DFT results

According to DFT-HSE06, B6ScTi2 [#191] has a formation energy of -1.08 eV/atom. According to r²SCAN+rVV10, BrHgInS [#156] has a nearest neighbours (In–S) of 2.52 Å, a nearest neighbours (Hg–In) of 2.65 Å and a nearest neighbours (Hg–Br) of 2.83 Å. At the r²SCAN+rVV10 with HSE06 band edges level, Sb vacancy in GaAlSb2 [R3m] (site 3a at 0 0 0.63) shows a unpaired electrons (charge +1) of 0.00, a unpaired electrons (charge -1) of 0.00, a unpaired electrons (charge -2) of 1 and a unpaired electrons (charge -3) of 0.00. According to MS2, D022 Ni3W has a density of states within about 0.2 eV of the Fermi level of 0.678 states/eV per atom and a mean Fermi velocity of 3.068 10⁵ m/s. According to r²SCAN + spin-orbit coupling, CB electrons in Al2S5Zn2 [#4] has a highest power factor over relaxation time (with a coefficient of at least 100 microvolt per K, 300 K) of 2.2 ×10¹⁰ W/(m K² s). At the DFT-HSE06 level, C4H16I4N2O2Pb [#14] shows a calculated band gap of 2.57 eV. At the DFT-r2SCAN level, CaLaSi4 [#119] shows a permittivity at 633 nm (ε1) of -0.85 and a permittivity at 633 nm (ε2) of 18. According to DFT-r2SCAN, MnPd3Zn12 [#123] has a mean Bader charge (Mn) of 0.44 e, a mean Bader charge (Pd) of -0.65 e and a mean Bader charge (Zn) of 0.12 e. At the Boltzmann equation in r²SCAN+rVV10 level, I3La4Pt2 [#164] shows a share of the lattice thermal conductivity that is tunnelling between modes at 300 K by the Boltzmann equation in r2SCAN of 5.98 % and a mean width of the phonons, as a share of their frequency, in r2SCAN with dispersion forces at 300 K of 1.9 %. At the PBEsol+DMFT level, CaO6Ru2 [#162] shows a largest lasting moment of a d shell in the paramagnet of 0.884 μB and a largest instantaneous moment of a d shell of 1.895 μB. At the DFT-PBEsol level, B1 OZn (-1.5% uniaxial strain along [111]) shows an electron effective mass of 0.19 m_e. In experiments on unstrained OZn (wurtzite, P63mc), the electron mass is 0.29 m_e (polaron mass, cyclotron resonance). According to DFT-PBEsol, HgMg2STe2 [#44] has a formation energy of -0.67 eV/atom.